## Ni2CeB2C [I4/mmm, no. 139]
PET-OMat-S (machine-learned potential) results
unit cell volume (12 atoms): 134.3 Å³
volume per atom: 11.19 Å³

## GaInO3 [Cmc2_1, no. 36]
HSE06+D3(BJ) results
cell volume (Z = 4): 243.9 Å³
volume per atom: 12.19 Å³

## Li4Ta3NbO12 [R3]
DFT-r2SCAN results
volume of the unit cell (hexagonal axes, 60 atoms): 631.8 Å³

## gamma-CuBr [F-43m]
SevenNet-0+D3(BJ) (machine-learned potential) results
unit-cell volume (Z = 4): 177.1 Å³
volume per atom: 22.14 Å³